r²SCAN gives h-BN-type ZnO (space group P63/mmc) a unit-cell volume of 45.28 Å³, a number of formula units Z of 2 and a volume per atom of 11.32 Å³.

r²SCAN predicts that Au$_{2}$GaSn$_{8}$ (space group C2/m, No. 12) has a unit cell volume (22 atoms) of 574.9 Å³ and a volume per atom of 26.13 Å³.

r²SCAN predicts that Mo2ZnN (space group P-6m2) has a volume of the conventional unit cell (Z = 1) of 50.52 Å³ and a volume per atom of 12.63 Å³.

r²SCAN predicts that IrPd$_{12}$Cu$_{7}$Au$_{12}$ (space group Pm$\bar{3}$m, No. 221) has a cell volume V (Z = 1) of 485.8 Å³.

rVV10 gives SnPbSeTe (space group R3m, No. 160) a unit-cell volume (hexagonal axes) of 769.2 Å³ and a number of atoms in the cell of 24.

PBE+U gives Cu$_{2}$SbNi$_{3}$O$_{8}$ (space group P6$_{3}$mc, No. 186) a cell volume (28 atoms) of 303.5 Å³.

MS-PBEl predicts that ZrNbSi2Sb2 (space group P4mm) has a unit cell volume of 114.5 Å³ and a number of formula units Z of 1.

GFN1-xTB (tight binding) gives Al$_{3}$Ga$_{3}$As$_{4}$P$_{2}$ (space group Cm, No. 8) a cell volume V of 536.7 Å³ and a number of atoms in the cell of 24.

r2SCAN+rVV10 gives LaNiBi2 (space group P4/nmm) a volume of the conventional unit cell (Z = 2) of 206.9 Å³ and a volume per atom of 25.86 Å³.

r²SCAN predicts that TiNbC$_{2}$ (space group P4/mmm, No. 123) has a cell volume V (Z = 1) of 42.94 Å³.

r²SCAN gives LiMg$_{2}$CuGe$_{2}$ (space group P$\bar{4}$m2, No. 115) a cell volume of 100.1 Å³, a number of formula units Z of 1 and a volume per atom of 16.68 Å³.

rVV10 predicts that Sn3Se4 (space group R-3m) has a unit cell volume (hexagonal axes, Z = 3) of 587.0 Å³ and a volume per atom of 27.95 Å³.

MACE-MPA-0 (machine-learned potential) gives LaYO$_{3}$ (space group P3m1, No. 156) a unit cell volume (Z = 1) of 76.42 Å³.

r2SCAN+D3(BJ) gives AgAl$_{4}$ (space group R$\bar{3}$m, No. 166) a unit cell volume (hexagonal axes, Z = 3) of 238.4 Å³.

PET-OMat-S (machine-learned potential) gives NiAl$_{3}$ (space group R$\bar{3}$m, No. 166) a cell volume (hexagonal axes) of 173.5 Å³ and a number of formula units Z of 3.

r2SCAN+rVV10 predicts that triclinic Cl8Ge2NaSc (space group P-1, No. 2) has a unit cell volume of 308.2 Å³, a number of formula units Z of 1 and a volume per atom of 25.68 Å³.

PET-OMat-S (machine-learned potential) gives CrFe$_{2}$Si$_{3}$ (space group Cmmm, No. 65) a cell volume of 159.8 Å³, a number of formula units Z of 2 and a volume per atom of 13.31 Å³.

r2SCAN+rVV10 predicts that Mg$_{5}$N$_{3}$ (space group Cmcm, No. 63) has a cell volume V (Z = 4) of 440.3 Å³.

PBE+U gives V$_{7}$MnO$_{12}$F$_{4}$ (space group Amm2, No. 38) a unit cell volume (48 atoms) of 542.9 Å³.

r²SCAN predicts that Ca2GeTe3 (space group P-3m1) has a volume of the conventional unit cell (6 atoms) of 185.3 Å³ and a volume per atom of 30.88 Å³.

r²SCAN predicts that Fe$_{6}$Co (space group I4/mmm, No. 139) has a cell volume (Z = 2) of 162.3 Å³.

r²SCAN gives NiFeO(AsO$_{4}$) (space group Imma, No. 74) a cell volume (Z = 4) of 377.0 Å³.

EAM (force field) predicts that PdPtAg$_{10}$ (space group C2/m, No. 12) has a volume of the unit cell of 394.4 Å³ and a number of atoms in the cell of 24.

HSE06 gives HfTaNb$_{2}$C$_{4}$ (space group Cmmm, No. 65) a cell volume of 181.5 Å³, a number of atoms in the cell of 16 and a volume per atom of 11.34 Å³.

PET-OMat-S (machine-learned potential) predicts that VCoSi (space group Pnma, No. 62) has a conventional cell volume (Z = 4) of 144.8 Å³.

EAM (force field) gives ZrAgAl (space group I4mm, No. 107) a cell volume V (Z = 2) of 115.4 Å³ and a volume per atom of 19.23 Å³.

PBEsol predicts that Mg$_{3}$Cu$_{5}$O$_{8}$ (space group Pm, No. 6) has a unit cell volume (16 atoms) of 181.8 Å³ and a volume per atom of 11.36 Å³.

PBEsol gives IrIn$_{4}$ (space group Im$\bar{3}$m, No. 229) a unit-cell volume (Z = 2) of 238.2 Å³.

r²SCAN predicts that ScGa3O6 (space group Cm) has a cell volume V of 223.4 Å³ and a number of atoms in the cell of 20.

vdW-DF gives H$_{4}$CoO$_{2}$F$_{2}$ (space group C2/m, No. 12) a unit-cell volume (Z = 2) of 162.4 Å³.

r²SCAN predicts that BaPt$_{2}$Ga (space group P6$_{3}$/mmc, No. 194) has a cell volume of 190.1 Å³ and a number of atoms in the cell of 8.

LDA predicts that NbS$_{2}$ (space group P6$_{3}$/mmc, No. 194) has a unit cell volume (12 atoms) of 209.9 Å³.